First-principles data

r²SCAN run on AgBO2 in Cc finished: n for E ∥ (θ = 77° from z, φ = 180° from x) = 1.760, index of refraction for b-polarized light = 1.788, n for E ∥ (θ = 13° from z, φ = 0° from x) = 1.898
r2SCAN and r2SCAN+rVV10 run on MgBe2Te3 in Cc finished: index of refraction for b-polarized light = 2.507
r²SCAN run on Zn3CaO4 in Amm2 finished: n (E ∥ a) = 2.046, index of refraction for b-polarized light = 2.067, n (E ∥ c) = 2.012
r2SCAN and r2SCAN+rVV10 run on Al2GaSb3 in Cc finished: index of refraction for b-polarized light = 3.383, n for E ∥ (θ = 58° from z, φ = 180° from x) = 3.383, n for E ∥ (θ = 32° from z, φ = 0° from x) = 3.388
r2SCAN and r2SCAN+rVV10 run on In3AsP2 in Cc finished: n for E ∥ (θ = 73° from z, φ = 0° from x) = 3.238, index of refraction for b-polarized light = 3.238, n for E ∥ (θ = 17° from z, φ = 180° from x) = 3.239
r²SCAN run on AlGaSe3 in Cmc21 finished: n (E ∥ a) = 2.672, index of refraction for b-polarized light = 2.347, n (E ∥ c) = 2.785
r²SCAN run on H3O5LiS in Pna21 finished: n (E ∥ a) = 1.501, index of refraction for b-polarized light = 1.513, n (E ∥ c) = 1.468
r2SCAN and r2SCAN+rVV10 run on GaAgTeSe in I212121 finished: n (E ∥ a) = 2.973, index of refraction for b-polarized light = 2.972, n (E ∥ c) = 2.965
r²SCAN run on silver sulfoiodide in R3 finished: ordinary refractive index = 2.719, n (E ∥ c) = 2.707
r2SCAN and r2SCAN+rVV10 run on KF·2H2O in Pmc21 finished: n (E ∥ a) = 1.381, index of refraction for b-polarized light = 1.374, n (E ∥ c) = 1.387; vs measured: refractive index = 1.35, refractive index = 1.352 (at 589 nm)
r2SCAN and r2SCAN+rVV10 run on BiAuSeS in R3m finished: ordinary refractive index = 3.051, n (E ∥ c) = 3.150
r2SCAN and r2SCAN+rVV10 run on RbAs in P212121 finished: n (E ∥ a) = 3.045, index of refraction for b-polarized light = 2.242, n (E ∥ c) = 2.233